Simulation summary

MoFe2AlN in P4/mmm
functional: DFT (LDA)
remark: another spin order may be lower
magnetic moment: 3.69 μB per formula unit

Mg2Ga2S5 in P-3m1
functional: r²SCAN+rVV10
total spin moment per formula unit: 0.00 μB

monoclinic As1 Li2 Mn3 O8 in C2/m, #12
functional: DFT-r2SCAN
remark: another spin order may be lower
total spin moment per formula unit: 4.00 μB

monoclinic Nd8 O9 Se3 in C2/m, #12
functional: DFT-r2SCAN
remark: 4f moments left out
net moment: 0.00 μB/formula unit

tetragonal As8 Ge8 Ta7 W1 in P4mm, #99
functional: DFT-r2SCAN
magnetic moment per formula unit: 0.00 μB

MoReAl2Si2 in P4mm
functional: DFT-r2SCAN
total spin moment: 0.00 μB per formula unit

rhombohedral Gd1 Na1 Se2 in R-3m, #166
functional: PBEsol+SOC
remark: other calculations of this phase find no net moment
magnetic moment: 6.95 μB per formula unit

orthorhombic Sr2Si
functional: DFT-HSE06
net magnetic moment: 0.00 μB/formula unit

rhombohedral N1 Sn1 V3 in R-3c, #167
functional: DFT-r2SCAN
total spin moment: 0.00 μB/formula unit

Fe3Ni in Fm-3m
functional: DFT-r2SCAN
magnetic moment: 9.34 μB/formula unit

tetragonal B4 Os4 Y1 in P42/nmc, #137
functional: DFT-r2SCAN
total spin moment: 0.00 μB/formula unit

tetragonal Co1 Ir4 Zn1 in P4/mmm, #123
functional: DFT-PBEsol
remark: another spin order may be lower
total magnetic moment: 1.28 μB/formula unit

1T-CrTe2 in P-3m1, #164
functional: r²SCAN+rVV10
net moment per formula unit: 2.61 μB

MoO(PO4) in Cc
functional: r²SCAN+U
magnetic moment: 0.00 μB/formula unit

tetragonal Cu1 In2 S4 Tl1 in I-42m, #121
functional: DFT-PBEsol
total magnetic moment per formula unit: 0.00 Bohr magnetons

tetragonal Au4 Mn1 in I4/m, #87
functional: DFT-r2SCAN
net moment: 4.36 μB/formula unit